- In2 Ni4 Sc1 Zr1 in P-6m2: DFT (r2SCAN) partial DOS of Sc 3d states at EF per eV and Sc atom 0.73, partial DOS of Zr 4d states at EF per eV and Zr atom 0.96, partial DOS of Ni 3d states at EF per eV and Ni atom 0.55, partial DOS of In 5s states at EF per eV and In atom 0.035, partial DOS of In 5p states at EF per eV and In atom 0.68
- F2 O2 Ru1 in P4_12_12: DFT (r2SCAN) partial DOS of Ru 4d states at EF per eV and Ru atom 0.82, partial DOS of O 2p states at EF per eV and O atom 0.26, partial DOS of F 2p states at EF per eV and F atom 0.19
- YNi2Sn3 in I4/mmm: DFT (r2SCAN) partial DOS of Y 4d states at EF per eV and Y atom 0.68, partial DOS of Ni 3d states at EF per eV and Ni atom 0.50, partial DOS of Sn 5s states at EF per eV and Sn atom 0.044, partial DOS of Sn 5p states at EF per eV and Sn atom 0.27
- La2Au4Al3Ge in P-4m2: DFT (r2SCAN) partial DOS of La 5d states at EF per eV and La atom 0.97, partial DOS of La 4f states at EF per eV and La atom 0.11, partial DOS of Au 5d states at EF per eV and Au atom 0.12, partial DOS of Al 3p states at EF per eV and Al atom 0.48, partial DOS of Ge 4s states at EF per eV and Ge atom 0.059, partial DOS of Ge 4p states at EF per eV and Ge atom 0.29
- Cu4 S4 Sn1 in Pnma: DFT (r2SCAN) partial DOS of Cu 3d states at EF per eV and Cu atom 0.006, partial DOS of Sn 5s states at EF per eV and Sn atom 0.00, partial DOS of Sn 5p states at EF per eV and Sn atom 0.00, partial DOS of S 3p states at EF per eV and S atom 0.007
- Al3 Cu1 Mn2 in Cmmm: DFT (r2SCAN) partial DOS of Mn 3d states at EF per eV and Mn atom 0.49, partial DOS of Cu 3d states at EF per eV and Cu atom 0.076, partial DOS of Al 3p states at EF per eV and Al atom 0.17